compound, space group, theory, remark, total spin moment [μB/formula unit]
NaVO3 (sodium vanadium trioxide), Amm2, r2SCAN+U, -, 0.00
CuTi3O3, Pm-3m, r2SCAN, the magnetic order is undecided, 0.44